Simulation summary

C₅H₈BrCuF₂NO₂ (P2₁/m)
functional: r2SCAN+rVV10
effective hole mass along a direction tilted 3° from the normal to the a–b plane: 18 m_e

Sr2Hf3O8 (C2/m), N on O's site, site 4i at 0.1 0 0.41
functional: r2SCAN with HSE06 band edges
remark: further charges may be stable
N_unpaired (q = +3): 0.00
N_unpaired (q = +2): 1
N_unpaired (q = 0): 1
N_unpaired (q = -1): 0.00

Ti₅Ta₂Rh (Fmm2)
functional: r2SCAN meta-GGA
main component V_zz of the EFG tensor at Ta: 14.7 ×10²¹ V/m²
(V_xx − V_yy)/V_zz at the Ta site: 0.60
Ta quadrupolar coupling constant C_Q (absolute value): 1128 MHz
frequency of the uppermost Ta NQR line: 233 MHz
main component V_zz of the EFG tensor at Rh: -1.76 ×10²¹ V/m²
(V_xx − V_yy)/V_zz at the Rh site: 0.41

CrZn₂Al₈ (C2/m)
functional: r2SCAN meta-GGA
average spin moment per Cr atom including induced moments: 2.67 μ_B

Nb₂Se (C2/m), at a temperature of 300 K
functional: r2SCAN meta-GGA
v_median of heat carriers along the axis of largest κ: 1.9 km s⁻¹
median relaxation time of heat-carrying phonons along the highest-κ direction: 10 ps

Ba₂MnP₂ (Ibam)
functional: r2SCAN+rVV10 shifted to the HSE06 gap
long-wavelength refractive index: 2.99
high-frequency dielectric constant: 8.95
refractive index at a wavelength of 589 nm: 3.46
zero-frequency electronic birefringence Δn(0): 0.271
birefringence at 589 nm: 0.985
direct optical absorption onset E_onset at 1 μm⁻¹: 1.46 eV

Ta5Nb2W (Pbam)
functional: r2SCAN meta-GGA
R(450 nm): 53 %
R(550 nm): 57 %
R(633 nm): 62 %
R(650 nm): 63 %

BaCeO₂Cl (P4mm)
functional: r2SCAN+U
energy above hull (E_hull): 71 meV atom⁻¹
volumetric mass density: 4.55 g/cm^3

willemite (Zn₂SiO₄)
functional: r2SCAN meta-GGA
hole effective mass m_h* in the (001) plane: 4.8 m_e
m*_h,∥c: 5.4 m_e

tetragonal HfH₂, hole carriers
functional: HSE06 with spin–orbit coupling
S at carrier concentration 1e+18 cm⁻³ and T = 600 K: -10 μV/K
S at carrier concentration 1e+19 cm⁻³ and T = 600 K: -10 μV/K
S at carrier concentration 1e+20 cm⁻³ and T = 600 K: -10 μV/K
S at carrier concentration 1e+21 cm⁻³ and T = 600 K: -9 μV/K

Ba₄LaMn₃O₁₂ (R3̄m)
functional: r2SCAN+U
μ_0M: 0.33 T
spin polarization at the Fermi level: 74 %

LaVSn3 (P63/mmc)
functional: r2SCAN meta-GGA
Im ε_inter at ħω = 0.5 eV: 12
Im ε_inter at ħω = 0.75 eV: 7.9
Im ε_inter at ħω = 1 eV: 24
Im ε_inter at ħω = 1.25 eV: 43
Im ε_inter at ħω = 1.5 eV: 36
Im ε_inter at ħω = 2 eV: 31

Mn₄Ta₂O₉ (Cc)
functional: r2SCAN+U
B/G ratio: 2.52
speed of longitudinal sound waves: 6.01 km s⁻¹
speed of sound (transverse waves): 3.06 km s⁻¹
mean sound velocity v_m: 3.43 km s⁻¹
Debye temperature: 450 K
lower limit of lattice thermal conductivity: 1.3 W/mK

Ti₃NbFe₂ (P4/mmm)
functional: HSE06 hybrid DFT
electronic density of states near the Fermi level (within about 0.2 eV): 0.364 states/eV per atom

Nb₂CoIrNi₈ (P4̄m2), +1.6% uniaxial strain parallel to [100]
functional: DFT (PBEsol)
magnetic moment: 0.2 μB per atom

ScHfIn (I4mm)
functional: r2SCAN meta-GGA
absorption cross section per unit volume of a small sphere in water from 400 to 700 nm: 13 μm²/μm³
absorption cross section per unit volume of a small sphere in water from 700 to 1350 nm: 5.2 μm²/μm³

Ba₂Ge₂Te₅ (Pna2₁), bromine at the tellurium position, crystallographic site 4a located at 0.08, 0.7, 0.55
functional: r2SCAN+rVV10 with HSE06 band edges
N_unpaired (q = +1): 0.00
N_unpaired (q = 0): 1
N_unpaired (q = -1): 0.00

Rb₂Te₂ (Pbam)
functional: r2SCAN with spin–orbit coupling
valence-band spin-splitting energy: 0.00 meV
linear spin-splitting coefficient for holes: 0.00 eV Å
spin splitting of the conduction band: 0.00 meV
spin-splitting parameter α of the conduction band: 0.00 eV Å

cubic NiO
functional: r2SCAN meta-GGA
average spin moment per Ni atom including induced moments: 1.84 μ_B

TaNbNi8Al2 (P-4m2)
functional: r2SCAN meta-GGA
volumetric mass density: 9.086 g/cm^3
⟨d_NN⟩: 2.471 Å
mean Nb–neighbor distance (16 nearest neighbors): 2.784 Å
mean Ta–neighbor distance (16 nearest neighbors): 2.775 Å

Cs₂TiOF₄ (Cmcm)
functional: r2SCAN meta-GGA
cesium 5p occupation number per atom: 5.9
band center ε_5p − E_VBM of occupied Cs states: -5.36 eV
titanium 3d occupation number per atom: 2.0
band center ε_3d − E_VBM of occupied Ti states: -2.14 eV
oxygen 2p occupation number per atom: 4.8
band center ε_2p − E_VBM of occupied O states: -0.41 eV

CsAuAl₂Br₈ (R3̄)
functional: r2SCAN+rVV10
main component V_zz of the EFG tensor at Cs: 0.08 ×10²¹ V/m²
(V_xx − V_yy)/V_zz at the Cs site: 0.00
Cs quadrupolar coupling constant C_Q (absolute value): 0.0066 MHz
frequency of the uppermost Cs NQR line: 0.0014 MHz
main component V_zz of the EFG tensor at Al: -0.05 ×10²¹ V/m²
(V_xx − V_yy)/V_zz at the Al site: 0.00

F4̄3m GaAs (110) covered by Cmc2₁ HfGeTe₄ (010)
functional: r2SCAN+rVV10
ideal work of separation: 0.333 J/m^2
shortest nearest-neighbour distance across the interface: 3.03 Å
interface dipole potential step ΔV: -0.461 eV

ScZrCo₂ (Cmmm)
functional: PET-OMat-S (machine-learned potential)
ω_max(Γ) of the simulation cell: 273.4 cm⁻¹

ordered zinc-blende Si₀.₅Ge₀.₅ (F4̄3m), interstitial iron diffusion, q = 0, unpaired electrons: 2
functional: r2SCAN meta-GGA
remark: The search reached its limit of time before it had tried every likely hop, so a lower path is likelier than usual
3D migration energy barrier E_m: 0.81 eV

Ba₂CeS₄ (Pbam)
functional: r2SCAN+rVV10
d_NN(Ce–S): 2.66 Å
d_NN(Ba–S): 3.10 Å

Pd₁₂PtSb₃ (P4/mmm)
functional: r2SCAN meta-GGA
average Bader volume of Pd: 15.5 Å³
average Bader volume of Pt: 17.7 Å³
average Bader volume of Sb: 17.0 Å³

Ag₂OF₃ (P1̄)
functional: r2SCAN+rVV10
average Bader volume of Ag: 16.4 Å³
average Bader volume of O: 11.3 Å³
average Bader volume of F: 12.8 Å³

CaLu₂O₄ (Fd3̄m)
functional: HSE06 hybrid DFT
computed E_gap: 5.4 eV

ordered ZrSnS₃.₅Se₀.₅ (Pm), nanosheet, 1L
functional: PET-MAD-S 1.6+D3(BJ) (machine-learned potential)
energy of cleavage: 0.3 J/m^2

ThNBr (P4/nmm)
functional: PET-OMat-S (machine-learned potential)
remark: doubtful: it relaxed to a cell whose proportions differ from the given one's by over 8%
lowest optical phonon frequency at Γ (imaginary shown as negative): 58.42 cm⁻¹

NaFeInF₆ (P4₂nm)
functional: r2SCAN+U
Weiss temperature θ_W: -1.3 K